Simulation summary

When CoSb$_2$O$_3$Cl$_2$ (P$\bar{1}$) is calculated with r²SCAN+U+rVV10, the energy above hull is 0.0 meV/atom, the density is 4.66 g/cm³ and the formation energy with spin-orbit coupling is -1.344 eV/atom.

We ran r²SCAN+rVV10 on Rb$_2$ThCl$_6$ (P2$_1$/c) and found that its energy above hull is 54 meV/atom, its cohesive energy is 4.25 eV/atom, its density is 3.41 g/cm³ and its formation energy with spin-orbit coupling is -2.482 eV/atom.

We ran r²SCAN on Sr$_3$P$_3$O$_{10}$Cl (Pnma) and found that its energy above hull is 1 meV/atom, its cohesive energy is 5.59 eV/atom and its density is 3.66 g/cm³.

When LiTlOsCl6 (P-31c) is calculated with r²SCAN+rVV10, the energy above hull is 58 meV/atom, the cohesive energy is 3.38 eV/atom, the density is 4.33 g/cm³ and the formation energy with spin-orbit coupling is -1.089 eV/atom.